{"formula": "3R-NbSe2", "sg": "R3m", "xc": "r2SCAN+D3(BJ)", "unit cell volume (hexagonal axes) [Å³]": 197.7, "number of formula units Z": 3}
{"formula": "Zr7TiMo4O16(PO4)8", "sg": "No. 1", "xc": "HSE06", "conventional cell volume [Å³]": 1057, "number of formula units Z": 1, "volume per atom [Å³]": 15.54}
{"formula": "MgLi3", "sg": "Pm-3m", "xc": "PET-OMat-S (machine-learned potential)", "unit cell volume (Z = 1) [Å³]": 80.34}
{"formula": "SO2", "sg": "No. 41", "xc": "PBEsol+D3", "conventional cell volume (12 atoms) [Å³]": 172.7, "volume per atom [Å³]": 14.39}
{"formula": "Cu2HgSiTe4", "sg": "No. 31", "xc": "GGA-PBEsol", "volume of the unit cell [Å³]": 437.6, "number of formula units Z": 2}
{"formula": "ordered Sn0.25Ge0.125Si0.625", "sg": "No. 156", "xc": "GFN1-xTB (tight binding)", "unit cell volume [Å³]": 197.8, "number of atoms in the cell": 8}
{"formula": "YCd2SbO6", "sg": "No. 146", "xc": "r2SCAN+rVV10", "volume of the conventional unit cell (hexagonal axes, 30 atoms) [Å³]": 391.2}
{"formula": "CCrMo", "sg": "No. 156", "xc": "r²SCAN", "volume of the conventional unit cell (9 atoms) [Å³]": 100.6}
{"formula": "CoCuAl2", "sg": "No. 123", "xc": "PET-OMat-S (machine-learned potential)", "unit cell volume [Å³]": 49.76, "number of formula units Z": 1}
{"formula": "ZrS", "sg": "No. 63", "xc": "r²SCAN", "unit-cell volume (8 atoms) [Å³]": 141.8}
{"formula": "YIrH6", "sg": "No. 216", "xc": "r²SCAN", "conventional cell volume (32 atoms) [Å³]": 321.0}
{"formula": "Li2Ti2VN5", "sg": "No. 8", "xc": "r²SCAN", "unit-cell volume (Z = 2) [Å³]": 183.6}
{"formula": "MgY2Ge2", "sg": "P4/mbm", "xc": "PET-MAD-S 1.6 (machine-learned potential)", "volume of the unit cell [Å³]": 224.3, "number of formula units Z": 2, "volume per atom [Å³]": 22.43}
{"formula": "Co3Sb", "sg": "Pm-3m", "xc": "HSE06", "unit cell volume [Å³]": 47.69, "number of formula units Z": 1, "volume per atom [Å³]": 11.92}
{"formula": "Gd2ErFeSi3", "sg": "No. 63", "xc": "PBE+U", "volume of the unit cell (28 atoms) [Å³]": 559.7}
{"formula": "TlRuO4", "sg": "No. 3", "xc": "r²SCAN", "unit cell volume [Å³]": 541.0, "number of formula units Z": 7}
{"formula": "Ti", "sg": "Fm-3m", "xc": "r2SCAN+rVV10", "volume of the conventional unit cell (4 atoms) [Å³]": 68.89, "volume per atom [Å³]": 17.22}
{"formula": "Na2Ti6O13", "sg": "C2/m", "xc": "GGA-PBE", "conventional cell volume [Å³]": 525.0, "number of atoms in the cell": 42}
{"formula": "Li2CuSb", "sg": "F-43m", "xc": "r2SCAN+rVV10", "unit cell volume [Å³]": 246.7, "number of atoms in the cell": 16, "volume per atom [Å³]": 15.42}
{"formula": "RbCs4AuP2", "sg": "No. 166", "xc": "HSE06", "unit cell volume (hexagonal axes, Z = 3) [Å³]": 911.5}
{"formula": "RbPtO6Cl", "sg": "No. 149", "xc": "r²SCAN", "unit cell volume (9 atoms) [Å³]": 131.7}
{"formula": "ZrOSe", "sg": "No. 198", "xc": "r²SCAN", "unit-cell volume [Å³]": 199.8, "number of atoms in the cell": 12, "volume per atom [Å³]": 16.65}
{"formula": "RbGe2Cl5", "sg": "No. 40", "xc": "r2SCAN+rVV10", "unit-cell volume (Z = 4) [Å³]": 921.6, "volume per atom [Å³]": 28.80}
{"formula": "Mn5Fe2Ni7", "sg": "P4/mmm", "xc": "MEAM (force field)", "cell volume V [Å³]": 163.8, "number of atoms in the cell": 14, "volume per atom [Å³]": 11.70}
{"formula": "Ca11CdO12", "sg": "No. 123", "xc": "r²SCAN", "cell volume V [Å³]": 328.8, "number of atoms in the cell": 24}
{"formula": "α-Ga4GeO8", "xc": "GGA-PBE", "unit cell volume [Å³]": 295.3, "number of formula units Z": 2, "volume per atom [Å³]": 11.36}
{"formula": "Mo3Cu", "sg": "No. 10", "xc": "r²SCAN", "cell volume V [Å³]": 59.19, "number of formula units Z": 1, "volume per atom [Å³]": 14.80}
{"formula": "ScAg2Al", "sg": "No. 225", "xc": "GGA-PBE", "cell volume (Z = 4) [Å³]": 288.8}
{"formula": "PdF4", "sg": "No. 64", "xc": "r2SCAN+rVV10", "cell volume (20 atoms) [Å³]": 232.6, "volume per atom [Å³]": 11.63}
{"formula": "Bi2Zn2Mn3In4Te7Se", "sg": "Pmm2", "xc": "r2SCAN+rVV10", "cell volume V (Z = 1) [Å³]": 622.1}
{"formula": "InB3N4", "sg": "No. 215", "xc": "GFN1-xTB (tight binding)", "cell volume V (8 atoms) [Å³]": 65.61}
{"formula": "In4N3Sb", "sg": "No. 156", "xc": "HSE06", "unit cell volume (Z = 1) [Å³]": 158.4, "volume per atom [Å³]": 19.81}